Task: estimate the PBEsol result for a neutral Ti monovacancy in TiV2 [No. 227] (24-atom cell).
Answer: density of states within about 0.4 eV of the Fermi level 1.493 states/eV per atom

Task: estimate the r2SCAN+rVV10 result for WNi2Pd2 [No. 8].
Answer: density of states within about 0.4 eV of the Fermi level 0.822 states/eV per atom and energy of mixing from WPd4 and WNi4 in the I4/m structure 61.97 meV/atom

Q: What does rev-vdW-DF2 give for AgInS [No. 46] (on the lattice of AgAuS)?
A: The density of states within about 0.4 eV of the Fermi level is 0.329 states/eV per atom.

Task: estimate the rMS-RPBEl result for an Al dopant on a Pd site in high-pressure cubic palladium difluoride (1 in 8).
Answer: density of states within about 0.4 eV of the Fermi level 0.725 states/eV per atom

Task: estimate the r2SCAN result for a S dopant on a N site in TaNbN2 [No. 164] (25% S).
Answer: density of states within about 0.4 eV of the Fermi level 0.417 states/eV per atom

Q: What does r2SCAN+SOC give for RhPtSi [F-43m]?
A: The density of states within about 0.4 eV of the Fermi level is 0.323 states/eV per atom.

Q: What does HSE06 give for Ag substituting for Zn (site 2 of 3) in Ca5Zn3 [Fmmm] (1 in 12)?
A: The density of states within about 0.4 eV of the Fermi level is 0.666 states/eV per atom.

Q: What does HISS give for YCuIn [P-62m]?
A: The density of states within about 0.4 eV of the Fermi level is 0.378 states/eV per atom.

Task: estimate the r2SCAN result for a neutral Ag monovacancy (12-fold site) in Mg5HfAg4 [No. 123] (40-atom cell).
Answer: density of states within about 0.4 eV of the Fermi level 0.443 states/eV per atom

Task: estimate the HSE06 result for Y6InAgZn4 [No. 139].
Answer: density of states within about 0.4 eV of the Fermi level 0.597 states/eV per atom

Task: estimate the LDA result for a Ti dopant on a Sc site in ScHf2Pt2 [No. 127] (1 in 6).
Answer: density of states within about 0.4 eV of the Fermi level 0.980 states/eV per atom

Task: estimate the r2SCAN result for TaTiAl10 [No. 148] (-1.5% biaxial strain in the (11-20) plane).
Answer: density of states within about 0.4 eV of the Fermi level 0.410 states/eV per atom, energy relative to the unstrained cell 5.697 meV/atom and mean in-plane stress, positive in tension -3.921 GPa

Task: estimate the vdW-DF3-opt1 result for Sn2GeSi [Pm].
Answer: density of states within about 0.4 eV of the Fermi level 0.089 states/eV per atom

Q: What does PBEsol give for a neutral Mo-on-Nb antisite (site 2 of 4) in Nb7Mo [P4/mmm] (32-atom cell)?
A: The density of states within about 0.4 eV of the Fermi level is 1.196 states/eV per atom.

Task: estimate the HSE12s+SOC result for ZrWSn2S8 [No. 12].
Answer: density of states within about 0.4 eV of the Fermi level 0.179 states/eV per atom

Q: What does r2SCAN give for Co8Ge [No. 139]?
A: The density of states within about 0.4 eV of the Fermi level is 0.764 states/eV per atom, the spin polarisation near the Fermi level is -63.15 % and the largest spin moment on one atom is 1.867 μB.

Task: estimate the HSE06 result for Ag substituting for Cu in Ti3Co2Cu3 [P-62m] (1 in 9).
Answer: density of states within about 0.4 eV of the Fermi level 0.374 states/eV per atom

Task: estimate the PBEsol result for Sr substituting for Ca in Ca2CuO3 [Immm] (1 in 10).
Answer: density of states within about 0.4 eV of the Fermi level 0.127 states/eV per atom

Q: What does r2SCAN give for a Ga dopant on a Ni site in FeCo2Ni [No. 160] (11.1% Ga)?
A: The density of states within about 0.4 eV of the Fermi level is 0.793 states/eV per atom, the spin polarisation near the Fermi level is -64.71 %, the net spin moment of the cell is 61.22 μB and the largest spin moment on one atom is 2.763 μB.

Task: estimate the r2SCAN result for an As dopant on a Si site in cubic trivanadium silicide (1 in 8).
Answer: density of states within about 0.4 eV of the Fermi level 1.149 states/eV per atom

Task: estimate the PBEsol result for La6Pb3O2 [No. 139].
Answer: density of states within about 0.4 eV of the Fermi level 0.586 states/eV per atom

Task: estimate the r2SCAN result for a Hf dopant on a W site in WAl5 [No. 15] (1 in 6).
Answer: density of states within about 0.4 eV of the Fermi level 0.223 states/eV per atom

Q: What does PBEsol give for Re substituting for Co in PtCoO2 [R-3m] (1 in 7) (remark: doubtful)?
A: The density of states within about 0.4 eV of the Fermi level is 0.439 states/eV per atom, the spin polarisation near the Fermi level is -6.96 % and the net spin moment of the cell is 2.448 μB.

Task: estimate the PBEsol result for a Re dopant on a Ga site in chromium gallium carbide MAX phase (1 in 8).
Answer: density of states within about 0.4 eV of the Fermi level 0.899 states/eV per atom, spin polarisation near the Fermi level 0.40 %, net spin moment of the cell 0.207 μB and largest spin moment on one atom 0.450 μB

Task: estimate the PBEsol result for K substituting for Ca in CaCuO2 [P4/mmm] (1 in 8).
Answer: density of states within about 0.4 eV of the Fermi level 0.277 states/eV per atom

Task: estimate the r2SCAN result for silver indium diselenide (AgInSe2) [No. 166] (remark: doubtful: the average over energy may be far from the value at the Fermi level itself, and can even change the other way).
Answer: density of states within about 0.4 eV of the Fermi level 0.268 states/eV per atom

Task: estimate the OFR2 result for W2Nb2S4Te3Se [No. 6].
Answer: density of states within about 0.4 eV of the Fermi level 0.420 states/eV per atom

Task: estimate the HSE06 result for BaMg3La2 [P4/mmm].
Answer: density of states within about 0.4 eV of the Fermi level 0.831 states/eV per atom

Q: What does r2SCAN give for CaCu3Si2 [P63/mmc]?
A: The density of states within about 0.4 eV of the Fermi level is 0.324 states/eV per atom and the energy relative to the P6/mmm structure is -35.91 meV/atom.

Q: What does HSEsol give for La2AuIn8 [P4/mmm]?
A: The density of states within about 0.4 eV of the Fermi level is 0.344 states/eV per atom.

Task: estimate the LDA result for Co9Ni2Ir [P-62m].
Answer: density of states within about 0.4 eV of the Fermi level 1.250 states/eV per atom, spin polarisation near the Fermi level -22.85 % and largest spin moment on one atom 1.611 μB

Task: estimate the LAK result for a Co dopant on a Ni site in Mg5Ni [No. 189] (1 in 6).
Answer: density of states within about 0.4 eV of the Fermi level 0.433 states/eV per atom, spin polarisation near the Fermi level -8.16 % and largest spin moment on one atom 2.018 μB